{"compound": "Ca3MgO4", "space_group": "No. 123", "method": "DFT-r2SCAN", "pressure coefficient of the band gap dE_g/dP [meV/GPa]": -5.6, "theoretical volume deformation potential of the band gap aV [eV]": 0.69, "theoretical slope of the minimum direct gap vs. ln(V/V0) [eV]": 0.69, "bulk modulus −V(∂P/∂V) [GPa]": 122}
{"compound": "SnGe2C3Si2", "space_group": "No. 1", "system": "-1.2% biaxial strain parallel to (001)", "method": "DFT-HSE06", "theoretical bandgap [eV]": 0.66}
{"compound": "CsCrI3 (caesium chromium triiodide)", "space_group": "No. 60", "method": "r2SCAN+U+rVV10 shifted to the HSE06 gap", "long-wavelength refractive index": 2.00, "ε_inf": 4.02, "n(589 nm)": 2.14, "long-wavelength birefringence": 0.023, "Δn(589 nm)": 0.122, "photon energy at which the direct absorption coefficient reaches 1 μm⁻¹ [eV]": 2.35}
{"compound": "langasite-type strontium tantalum gallium silicate", "method": "DFT-r2SCAN", "ΔHf [eV atom⁻¹]": -2.92}
{"compound": "Li2Pd2H3", "space_group": "No. 123", "method": "DFT-PBEsol", "total magnetic moment per atom [Bohr magnetons per atom]": 0.00}
{"compound": "ScGa2", "space_group": "No. 74", "method": "DFT-r2SCAN", "average interband ε₂ between 800 and 2500 nm": 31}
{"compound": "Ti3AuN", "space_group": "No. 194", "method": "DFT-PBEsol", "lowest optical-branch frequency at the BZ center (negative for an imaginary mode) [cm⁻¹]": 78.30, "ab-plane electron-phonon resistivity at room temperature [micro-ohm cm]": 65.64, "phonon-limited resistivity along the c axis at room temperature [micro-ohm cm]": 41.09, "total EPC strength λ": 0.387, "300 K electron mean free path [nm]": 2.881}
{"compound": "PtAg3", "space_group": "No. 221", "method": "DFT-r2SCAN", "mass density [g cm⁻³]": 12.95, "average nearest-neighbor distance ⟨dNN⟩ [angstrom]": 2.865, "lattice parameter a [angstrom]": 4.052, "minimum Pt–neighbor distance d_min [angstrom]": 2.865}
{"compound": "Ti4P3", "space_group": "I-43d", "method": "DFT-r2SCAN", "CIE 1976 lightness": 75, "CIELAB red-green coordinate a*": 5, "b*": 9, "colour coordinate C* (CIELAB)": 10}
{"compound": "amorphous zirconia with a crystalline NbTiN2 metal gate, with 4.5 interfacial O atoms per nm²", "method": "DFT-r2SCAN", "remark": "a learned potential made the glass", "workfunction of the detached gate metal [eV]": 6.069}
{"compound": "Hg2CdTeSe2", "space_group": "No. 36", "method": "HSE06 + SOC", "conductivity-to-relaxation-time ratio (undoped, a direction, 300 K) [×10¹⁸ per Ω m s]": 0.0036, "conductivity-to-relaxation-time ratio (undoped, a direction, 600 K) [×10¹⁸ per Ω m s]": 0.16, "conductivity-to-relaxation-time ratio (undoped, a direction, 900 K) [×10¹⁸ per Ω m s]": 0.65, "undoped conductivity σ along lattice vector b divided by scattering time τ at room temperature [×10¹⁸ per Ω m s]": 0.0040, "undoped conductivity σ along lattice vector b divided by scattering time τ at 600 K [×10¹⁸ per Ω m s]": 0.17, "undoped conductivity σ along lattice vector b divided by scattering time τ at 900 K [×10¹⁸ per Ω m s]": 0.69}
{"compound": "Al5O3N3", "space_group": "No. 25", "method": "DFT-r2SCAN", "B/G": 1.89, "vl [km s⁻¹]": 8.70, "shear-wave speed cs [km s⁻¹]": 4.84, "average elastic wave velocity vm [km s⁻¹]": 5.39, "ΘD [K]": 716, "κ_min [W m-1 K-1]": 2.0}
{"compound": "monoclinic ZrO2", "space_group": "P21/c", "system": "O vacancy, site 4e at 0.43 0.17 0.66", "method": "r2SCAN with HSE06 band edges", "remark": "further charges may be stable", "number of unpaired electrons (q = +2)": 0.00, "number of unpaired electrons (q = +1)": 1, "number of unpaired electrons (q = 0)": 0.00}
{"compound": "RuRh2Zn", "space_group": "No. 123", "system": "99Ru nuclear gamma resonance (NGR) spectrum", "method": "DFT-r2SCAN", "Ru IS vs. Ru metal [mm/s]": -0.03, "nuclear quadrupole coupling constant of ruthenium [mm/s]": -0.29, "zz component of the Ru electric-field-gradient tensor in its principal axis system [×10²¹ V/m²]": -3.77, "quadrupole asymmetry parameter for ruthenium": 0.00}
{"compound": "SiH4 (silicon tetrahydride)", "space_group": "No. 15", "method": "HSE06+D3", "remark": "doubtful: two programs disagree under rev-vdW-DF2", "cell volume per atom [Å³ per atom]": 13.6}
{"compound": "Cr2Mn5N2", "space_group": "No. 12", "method": "DFT-r2SCAN", "(ρλ)_max (worst transport axis) [×10⁻¹⁶ Ω m²]": 42.5}